First-principles data

When AgPH2Se2 in C2/m is calculated with rev-vdW-DF2, the unit cell volume (Z = 4) is 445.0 Å³.

When ZrAuAg in I4mm is calculated with r2SCAN+SOC, the volume of the unit cell is 112.2 Å³ and the number of formula units Z is 2.

When Pt3Sn in P63/mmc is calculated with r2SCAN, the unit cell volume is 130.8 Å³ and the number of formula units Z is 2.

We ran PBE on HfZr2SiS8 in P-4m2 and found that its conventional cell volume (Z = 1) is 243.2 Å³ and its volume per atom is 20.27 Å³.